Formula  Symmetry  Functional  Remark  Result
Al4 Zr1  No. 74  r²SCAN  -  magnetic moment 0.00 μB per formula unit
manganese antimonate  No. 162  r2SCAN+U  -  net magnetic moment 0.00 μB/formula unit
K1 Mo1 O6 Os1  No. 149  r²SCAN  another spin order may be lower  net magnetic moment 3.00 μB per formula unit
I4 Na2 Pb1  No. 65  r2SCAN+rVV10  -  magnetic moment 0.00 μB/formula unit